With r2SCAN, we obtain for the La-Rh compound La4Rh3 in #220 an absorption of a small sphere in water (400 to 700 nm) of 13 μm²/μm³ and an absorption of a small sphere in water (700 to 1350 nm) of 4.3 μm²/μm³. Calculations on the tantalum iron silicide Ta4Fe7Si6 in #229 with r2SCAN yield a nearest neighbours (Fe–Si) of 2.36 Å and a nearest neighbours (Ta–Fe) of 2.67 Å. Calculations on Ca6ZnGa5 in Cmmm with r2SCAN yield a states at the Fermi level per eV per atom of its element (Ca 3d) of 0.33, a states at the Fermi level per eV per atom of its element (Zn 3d) of 0.007, a states at the Fermi level per eV per atom of its element (Ga 4s) of 0.036 and a states at the Fermi level per eV per atom of its element (Ga 4p) of 0.54. With r2SCAN + SOC, we obtain for hole transport in calcium molybdenum oxide Ca2MoO5 in #5 a Seebeck coefficient at 300 K (doping 1e+18 per cm³) of 690 μV/K, a Seebeck coefficient at 300 K (doping 1e+19 per cm³) of 492 μV/K, a Seebeck coefficient at 300 K (doping 1e+20 per cm³) of 297 μV/K and a Seebeck coefficient at 300 K (doping 1e+21 per cm³) of 126 μV/K. With GW (G₀W₀@HSE06), we obtain for Ba4Ge3HfO12 in #123 a theoretical smallest direct gap of 3.942 eV. Calculations on the tin bismuth telluride Sn2BiTe in #141 with r2SCAN+rVV10 yield a field gradient Vzz (Sn) of 11.2 ×10²¹ V/m², a field gradient's asymmetry (Sn) of 0.97, a field gradient Vzz (Bi) of -17.3 ×10²¹ V/m², a field gradient's asymmetry (Bi) of 0.00, a quadrupole coupling size (Bi) of 177 MHz and a highest NQR line (Bi) of 29.5 MHz. With r2SCAN + SOC, we obtain for hole transport in pyrite-type S2Zn a highest power factor over relaxation time (300 K) of 15 ×10¹⁰ W/(m K² s), a highest power factor over relaxation time (600 K) of 40 ×10¹⁰ W/(m K² s) and a highest power factor over relaxation time (900 K) of 69 ×10¹⁰ W/(m K² s). Calculations on the scandium platinum phosphide Sc2PtP in #38 with r2SCAN yield a nearest neighbours (Pt–P) of 2.61 Å, a nearest neighbours (Sc–Pt) of 2.71 Å and a nearest neighbours (Sc–P) of 2.72 Å. In experiments on MgO6Sb2 (P42/mnm), the refractive index is 1.908 (byströmite, at 589 nm, in the basal plane) and the refractive index is 1.915 (byströmite, at 589 nm, along c). With r2SCAN shifted to the HSE06 gap, we obtain for trirutile MgO6Sb2 a refractive index at 589 nm (across c) of 1.90 and a refractive index at 589 nm (along c) of 1.98. Calculations on CrO8RbS2 in #147 (sheared by +3.6% between the [0001] and [1-100] axes) with PBEsol (remark: doubtful) yield a hole mass (harmonic mean over directions) of 7.587 m_e. With r2SCAN, we obtain for the rhodium tin telluride RhSnTe in #14 a rms displacement along one axis at 0 K (Rh) of 0.033 Å, a rms displacement along one axis at 0 K (Sn) of 0.035 Å and a rms displacement along one axis at 0 K (Te) of 0.034 Å. Calculations on Al3PAs2 in P63mc (-3% uniaxial strain along [1-100]) with sX-LDA yield a theoretical smallest direct gap of 2.193 eV. Calculations on rocksaline MgMoN2 (10-12) on cubic BaSnO3 (100) with r2SCAN+rVV10 with HSE06 band edges yield a valence offset (film less substrate) of 3.02 eV and a conduction offset (film less substrate) of 1.71 eV. Calculations on the Co-Ir-Pd compound CoIr2Pd in #166 with r2SCAN yield a mean Bader basin volume (Co) of 10.0 Å³, a mean Bader basin volume (Ir) of 15.5 Å³ and a mean Bader basin volume (Pd) of 13.7 Å³. With diffusion Monte Carlo on cohesion (with LDA's fixed nodes, against r2SCAN), we obtain for orthorhombic BaCl2 a correction by diffusion Monte Carlo to the cohesive energy of 0.03 eV per atom. With HSE06 + SOC, we obtain for hole transport in SSeSi in #46 a Seebeck coefficient at 900 K (doping 1e+18 per cm³) of 746 μV/K, a Seebeck coefficient at 900 K (doping 1e+19 per cm³) of 548 μV/K, a Seebeck coefficient at 900 K (doping 1e+20 per cm³) of 349 μV/K and a Seebeck coefficient at 900 K (doping 1e+21 per cm³) of 152 μV/K.